Calculated properties

Calculations on Nb₂Ga₃ (Fdd2, No. 43) with DFT (r2SCAN) yield a (ρλ)_max (worst transport axis) of 17.6 ×10⁻¹⁶ Ω m².